MEAM (force field) gives Mn3Co (Pm-3m) a unit cell volume of 47.56 Å³ and a number of atoms in the cell of 4.